| Compound | Symmetry | measured | Theory | Result |
|---|---|---|---|---|
| rubidium hexafluoroiridate(V) | R-3, No. 148 | - | r²SCAN | mass density 5.15 g/cm^3; energy above the convex hull of competing phases -65 meV/atom; atomisation energy per atom 3.79 eV/atom |
| LaPtSn | P6_3mc, No. 186 | - | r²SCAN | mass density 9.97 g/cm^3; energy above the convex hull of competing phases 92 meV/atom; atomisation energy per atom 5.36 eV/atom; electronic density of states at the Fermi level N(E_F) 1.07 per eV per atom |
| W3S14 | Cm, No. 8 | - | r2SCAN+rVV10 | mass density 4.22 g/cm^3; energy above the convex hull of competing phases 45 meV/atom; atomisation energy per atom 4.46 eV/atom |
| BiAl2I7 | P2_1/m, No. 11 | - | r2SCAN+D4 | mass density 4.39 g/cm^3; energy above the convex hull of competing phases 70 meV/atom |
| Tl2MnCl6 | I-4, No. 82 | - | r2SCAN+U | mass density 4.42 g/cm^3; energy above the convex hull of competing phases 65 meV/atom |
| UO2 | Cmce | UO2 (cubic, Fm-3m): cohesive energy = 7.28 eV per atom (atomization enthalpy at 298 K, thermochemical cycle); UO2 (fcc cubic, Fm-3m): density = 10.97 g/cm³ | r²SCAN | mass density 10.98 g/cm^3; energy above the convex hull of competing phases -147 meV/atom; atomisation energy per atom 7.41 eV/atom |
| Ca3PdBr4 | P-3m1, No. 164 | - | optB86b-vdW | mass density 3.77 g/cm^3; energy above the convex hull of competing phases 91 meV/atom |
| Ra2Nb2O7 | Cmc2_1, No. 36 | - | r²SCAN | mass density 7.06 g/cm^3; atomisation energy per atom 6.34 eV/atom |
| CsCo2O4 | I-4 | - | r2SCAN+U | mass density 3.87 g/cm^3 |
| In2CrF4 | C2/m, No. 12 | - | r2SCAN+U | mass density 4.30 g/cm^3; energy above the convex hull of competing phases 94 meV/atom |
| Rb5As4 | C2/m, No. 12 | - | r²SCAN | mass density 3.71 g/cm^3; energy above the convex hull of competing phases -23 meV/atom; atomisation energy per atom 2.25 eV/atom; electronic density of states at the Fermi level N(E_F) 0.26 per eV per atom |
| Na6MgO4 | P6_3mc, No. 186 | - | r²SCAN | mass density 2.62 g/cm^3; energy above the convex hull of competing phases 13 meV/atom; atomisation energy per atom 3.41 eV/atom |
| RhPdZn2 | Fm-3m | - | r²SCAN | mass density 10.43 g/cm^3; atomisation energy per atom 3.68 eV/atom; electronic density of states at the Fermi level N(E_F) 0.237 per eV per atom |
| Fe8Si3O16 | Pm, No. 6 | - | r2SCAN+U | mass density 4.69 g/cm^3 |
| NiPdO3 | R-3 | - | r2SCAN+rVV10 | mass density 7.01 g/cm^3; energy above the convex hull of competing phases -3 meV/atom; atomisation energy per atom 4.43 eV/atom |
| Y2Au5In | R-3m, No. 166 | - | r²SCAN | mass density 12.93 g/cm^3; atomisation energy per atom 4.21 eV/atom; electronic density of states at the Fermi level N(E_F) 0.46 per eV per atom |
| Li3FeSe2I2 | Pmc2_1, No. 26 | - | r2SCAN+rVV10 | mass density 3.81 g/cm^3; energy above the convex hull of competing phases 31 meV/atom; atomisation energy per atom 3.30 eV/atom |
| face-centered cubic iridium | - | density = 22.5 g/cm³ (cubic), cohesive energy = 690 kJ/mol (enthalpy of atomisation at 298 K) | PBE | mass density 22.02 g/cm^3; energy above the convex hull of competing phases 0 meV/atom; atomisation energy per atom 7.34 eV/atom; electronic density of states at the Fermi level N(E_F) 0.95 per eV per atom |
| Cs4Cr6S7 | P-6m2, No. 187 | - | r2SCAN+rVV10 | mass density 4.07 g/cm^3; energy above the convex hull of competing phases 100 meV/atom; atomisation energy per atom 3.73 eV/atom |
| AuBi2I | R-3m | - | r²SCAN | mass density 9.42 g/cm^3; energy above the convex hull of competing phases 13 meV/atom; atomisation energy per atom 2.48 eV/atom; electronic density of states at the Fermi level N(E_F) 0.30 per eV per atom |
| dilithium sulfide | P4/nmm, No. 129 | Li2S (Fm-3m): cohesive energy = 3.59 eV per atom (heats of formation); Li2S (fluorite, Fm-3m): density = 1.63 g/cm³ (X-ray) | r²SCAN | mass density 1.74 g/cm^3; atomisation energy per atom 3.46 eV/atom |
| Rb2CoI4 | P2_1/m, No. 11 | density = 4.02 g/cm³ (Sr2GeS4 type, single crystal, measured density) | r2SCAN+U+rVV10 | mass density 4.15 g/cm^3; energy above the convex hull of competing phases -32 meV/atom |
| Li4Ta2O7 | I4/mmm, No. 139 | - | r²SCAN | mass density 5.82 g/cm^3; atomisation energy per atom 5.97 eV/atom |
| TaNbNi2B2 | Pmc2_1, No. 26 | - | PBE | mass density 10.32 g/cm^3; energy above the convex hull of competing phases -5 meV/atom; atomisation energy per atom 6.80 eV/atom; electronic density of states at the Fermi level N(E_F) 0.13 per eV per atom |
| ordered PbTe0.75S0.25 | Pm-3m, No. 221 | - | PBEsol | mass density 8.178 g/cm^3; nearest-neighbor distance averaged over all atoms 3.160 Å; a-axis length 6.321 Å; avg. distance from Te to its 6 NNs 3.160 Å; avg. distance from S to its 6 NNs 3.160 Å |
| A7 elemental phosphorus | R-3m, No. 166 | P (cubic P4, I-43m): density = 1820 kg/m³ (298 K); P (phase not stated): cohesive energy = 314.6 kJ/mol (enthalpy of atomisation) | PBE | mass density 3.19 g/cm^3; energy above the convex hull of competing phases 79 meV/atom; atomisation energy per atom 3.43 eV/atom; electronic density of states at the Fermi level N(E_F) 0.15 per eV per atom |
| MgPt | P2_13, No. 198 | - | r²SCAN | mass density 11.36 g/cm^3; atomisation energy per atom 4.45 eV/atom; electronic density of states at the Fermi level N(E_F) 0.383 per eV per atom |
| CsPdTlAs2 | Pmma, No. 51 | - | r²SCAN | mass density 6.01 g/cm^3; energy above the convex hull of competing phases 66 meV/atom; atomisation energy per atom 2.90 eV/atom |
| LiYZnAl | F-43m, No. 216 | - | r²SCAN | mass density 4.25 g/cm^3; atomisation energy per atom 2.91 eV/atom; electronic density of states at the Fermi level N(E_F) 0.367 per eV per atom |
| Hf2Rh3Si2 | Pbam, No. 55 | - | PBE | mass density 10.94 g/cm^3; energy above the convex hull of competing phases -33 meV/atom; atomisation energy per atom 6.61 eV/atom; electronic density of states at the Fermi level N(E_F) 0.40 per eV per atom |
| CeRuP | I41md | - | PBE | mass density 7.84 g/cm^3; energy above the convex hull of competing phases 16 meV/atom; atomisation energy per atom 5.87 eV/atom; electronic density of states at the Fermi level N(E_F) 0.95 per eV per atom |
| LiBaAlSb2 | P3m1, No. 156 | - | r²SCAN | mass density 4.56 g/cm^3; atomisation energy per atom 3.24 eV/atom |